First-principles data

a learned potential, on a structure that the potential relaxed and DFT didn't run on CsHfTa2Mo6Si18N36 (space group P-6m2) finished: mean atomic volume of the structure optimised with a machine-learned potential and not with DFT = 13.20 Å³/atom, ΔEf with both energy and relaxation from an ML potential instead of DFT = -1.056 eV atom⁻¹, MLP-predicted formation energy with respect to competing phases for a structure relaxed by the MLP only, without DFT = 41 meV/atom
r2SCAN with HSE06 band edges run on Gd5Si3/Si(100) Schottky contact, with Be segregation (remark: this method failed its lab check; 4f levels left out) finished: φBn = 0.34 eV, φBp = 0.78 eV
r2SCAN+rVV10 shifted to the HSE06 gap run on Rb3K3Se4S2 (space group P-62m) finished: n(0) = 1.86, ε∞ = 3.44, real part of the complex refractive index at 589 nm = 1.93, long-wavelength Δn = 0.307, birefringence at 589 nm = 0.351, absorption threshold for vertical transitions at α = 1 μm⁻¹ = 4.08 eV
PET-OMat-S (machine-learned potential) run on Pd4Ni (space group #166), neutral nickel vacancy (V_Ni), 35-site supercell, μ_Pd at the Pd-rich limit finished: formation energy = 1.11 eV
DFT-HSE06 run on m-HfO2, lanthanum–magnesium complex (La_Hf–Mg_Hf) (remark: the host may rearrange around La_Hf–Mg_Hf(0)) finished: binding energy of the complex (energy cost of separating the pair) for neutral defects = 1.11 eV
HSE06+D3(BJ) run on In3GaSe2S2 (space group #160), ε_[11-20] = -1.5%, uniaxial (remark: without LO-TO splitting) finished: ω_max(Γ) = 305 1/cm
r2SCAN+rVV10 run on Li2ZnGeBr6 (space group P1) finished: conduction-band density-of-states effective mass = 2.0 m₀, conduction band effective density of states Nc at room temperature = 7.2e+19 cm⁻³, splitting between the lowest and second-lowest conduction bands = 0.46 eV, effective mass (holes) = 1.8 m₀, density of states effective mass of holes = 3.4 m₀, hole effective density of states (Nv) at room temperature = 1.6e+20 cm⁻³
DFT-HSE06 run on α-Al2O3, magnesium–hydrogen complex (Mg_Al–H_i) finished: metastable E(-/2-) - E_VBM = 5.34 eV, metastable E_CBM - E(-/2-) = 2.77 eV
DFT-r2SCAN run on Ni4IrPt4 (space group #139) finished: shear modulus = 95.9 GPa, modulus of elasticity = 254 GPa, negative ratio of transverse to axial strain = 0.33, ρ = 16.7 g cm⁻³, B = 244 GPa, universal anisotropic index = 0.44
DFT-HSE06 run on ordered Mg0.125Zn0.875Se (space group #216), (100) slab, terminated by half a layer of Zn over 4 Se, from the bulk band edges finished: surface EA = 3.58 eV
DFT-PBEsol run on 9R-BaRuO3, ε_[11-20] = -1.2%, uniaxial finished: wavenumber of the lowest-lying optical phonon at the Brillouin zone centre (negative if imaginary) = 53.53 1/cm
DFT-r2SCAN run on MnP-type ZrTe finished: ħω_p = 2.0 eV, Fermi-surface rms of the electron group velocity = 0.31 ×10⁶ m/s, ω_log = 14 meV, Allen–Dynes root-mean-square phonon frequency ω2 = 17 meV, electron-phonon coupling constant λ times mean square phonon energy = 82 meV², energy below which phonons contribute 50% of the EPC constant λ = 15 meV